We ran DD-r2SCANH with spin-orbit coupling on NaSbSe2 (space group Cc, monoclinic) and found that its theoretical bandgap energy is 1.51 eV. In experiments on NaSbSe2 (Fm-3m), the band gap is 1.3 eV (298 K, approximate).

We ran r2SCAN meta-GGA on NaLiCa2Cl6 (space group R3, rhombohedral) and found that its net magnetization is 0.00 Bohr magnetons per atom.

We ran r2SCAN meta-GGA on NaCl-type LaAs and found that its volumetric mass density is 5.96 g/cm³, its crystal binding energy relative to isolated atoms is 5.24 eV per atom and its DOS at E_F is 0.00 per eV per atom. In the lab, it shows a cohesive energy of 1039 kJ/mol, or 5.384 eV per atom (heats of formation).

We ran r2SCAN+rVV10 on MgTaO2N (space group Cc, monoclinic) and found that its volumetric mass density is 7.54 g/cm³, its decomposition energy (negative if stable) is 89 meV/atom and its crystal binding energy relative to isolated atoms is 6.60 eV per atom.

We ran vdW-DF-C09 on a neutral Ge-on-Si antisite in Ge2SiN4 (space group I-42d) (28-atom cell, from the pure elements) (remark: doubtful: it includes the strain energy of another functional's geometry) and found that its ΔE_f is 2.84 eV.

When ordered Rb0.5K0.5H (space group R-3m, rhombohedral) is calculated with r2SCAN meta-GGA, the ΔE_f is -0.27 eV per atom.

When HfTiAl (space group P63/mmc) is calculated with r2SCAN meta-GGA, the average volume per atom is 18.1 Å3/atom.

We ran HSE06 hybrid DFT on BaGaSbO (space group Pmn21) and found that its theoretical direct gap E_g^dir is 1.57 eV and its theoretical band gap with SOC is 1.38 eV.